Calculated properties

We ran DFT-PBE on AuCuSn2 (Pmma) and found that its conventional cell volume (8 atoms) is 176.3 Å³.
When SrCuF6 (P-1, #2) is calculated with DFT (r2SCAN), the conventional cell volume is 96.96 Å³ and the number of atoms in the cell is 8.
When La2Ir3Pd2B4 (Fmmm, #69) is calculated with DFT (r2SCAN), the conventional cell volume is 647.2 Å³, the number of formula units Z is 4 and the volume per atom is 14.71 Å³.
We ran DFT (r2SCAN) on Pb5MgSe3Te3 (P3m1, #156) and found that its conventional cell volume (12 atoms) is 367.7 Å³.
When GaTi4N3 (P63/mmc, #194) is calculated with DFT (r2SCAN), the conventional cell volume (16 atoms) is 178.6 Å³.
We ran SevenNet-l3i5 (machine-learned potential) on NbRu3 (P63/mmc, #194) and found that its conventional cell volume (8 atoms) is 119.7 Å³.
When LiBiSe2 (P3m1) is calculated with DFT (r2SCAN), the conventional cell volume is 106.4 Å³ and the number of atoms in the cell is 4.
When ordered Cd0.5Zn0.5S0.5Se0.5 (P3m1, #156) is calculated with DFT (LDA), the conventional cell volume is 91.51 Å³ and the number of atoms in the cell is 4.
We ran DFT (r2SCAN) on Nb2FeCo (P2) and found that its conventional cell volume (72 atoms) is 1063 Å³ and its volume per atom is 14.77 Å³.
When MgAl2Si2C4 (P21/c, #14) is calculated with HSEsol, the conventional cell volume is 385.2 Å³ and the number of formula units Z is 4.
We ran DFT (r2SCAN) on Ga10AlInSb8As4 (P1, #1) and found that its conventional cell volume (24 atoms) is 653.6 Å³ and its volume per atom is 27.23 Å³.
When Ag2CdSe4 (I41/a) is calculated with DFT (r2SCAN) (remark: doubtful: the cell's symmetry or starting geometry may have kept it from a lower structure), the conventional cell volume (Z = 4) is 647.9 Å³.
We ran DFT-PBEsol on ordered InP0.5As0.5 (P3m1, #156) and found that its conventional cell volume (12 atoms) is 320.9 Å³ and its volume per atom is 26.74 Å³.
We ran AM05 on Ba3Mg3In2Ga (P-62m, #189) and found that its conventional cell volume (Z = 1) is 282.7 Å³.
We ran r²SCAN+rVV10 on Zr3N2I4 (P3m1, #156) and found that its conventional cell volume (9 atoms) is 217.8 Å³.
We ran r²SCAN+rVV10 on YInSe3 (Pnma, #62) and found that its conventional cell volume (Z = 4) is 477.0 Å³ and its volume per atom is 23.85 Å³.
We ran r²SCAN+rVV10 on Tb3ZrS6 (Pnnm, #58) and found that its conventional cell volume is 834.8 Å³ and its number of formula units Z is 4.
When Al4P3N (Amm2, #38) is calculated with GFN1-xTB (tight binding), the conventional cell volume is 309.7 Å³ and the number of formula units Z is 2.
We ran GFN1-xTB (tight binding) on B2PAs (P-4m2) and found that its conventional cell volume is 50.13 Å³, its number of atoms in the cell is 4 and its volume per atom is 12.53 Å³.
When thallium bismuth ditelluride (R-3m, #166) is calculated with DFT (r2SCAN), the conventional cell volume (hexagonal axes, 12 atoms) is 428.0 Å³.
We ran DFT-PBEsol on KNbTe2 (P63/mmc, #194) and found that its conventional cell volume (Z = 2) is 217.7 Å³ and its volume per atom is 27.21 Å³.
We ran DFT (r2SCAN) on RbSnF3 (Pmmn) and found that its conventional cell volume (Z = 2) is 217.1 Å³ and its volume per atom is 21.71 Å³.
We ran PET-OMAD-S (machine-learned potential) on ordered Cd0.5Zn0.5S (R3m, #160) and found that its conventional cell volume (hexagonal axes, 12 atoms) is 262.7 Å³.
When MoCu3 (Pmm2, #25) is calculated with DFT (r2SCAN), the conventional cell volume (4 atoms) is 50.80 Å³.
We ran DFT (r2SCAN) on aluminium chromate (R-3, #148) and found that its conventional cell volume (hexagonal axes, Z = 6) is 1422 Å³.
When Cs2Ca2SbAs (P4mm) is calculated with DFT-PBEsol, the conventional cell volume is 232.1 Å³ and the number of formula units Z is 1.
We ran DFT (r2SCAN) on TiGeSi2O8 (P3m1, #156) and found that its conventional cell volume is 234.1 Å³, its number of formula units Z is 1 and its volume per atom is 19.51 Å³.
When Ti7NiSi8 (Cm, #8) is calculated with DFT-PBE, the conventional cell volume is 472.4 Å³ and the number of formula units Z is 2.
We ran MACE-MPA-0 (machine-learned potential) on indium monobismuthide (F-43m, #216) and found that its conventional cell volume is 313.6 Å³, its number of atoms in the cell is 8 and its volume per atom is 39.20 Å³.
When Pd2MnSn (Fm-3m) is calculated with DFT (r2SCAN), the conventional cell volume is 260.8 Å³, the number of atoms in the cell is 16 and the volume per atom is 16.30 Å³.
When HgSb2O6 (P-31m, #162) is calculated with r²SCAN+rVV10, the conventional cell volume is 117.9 Å³ and the number of atoms in the cell is 9.
We ran HSEsol on CsAgBr3 (I4/mmm, #139) and found that its conventional cell volume is 642.2 Å³, its number of formula units Z is 4 and its volume per atom is 32.11 Å³.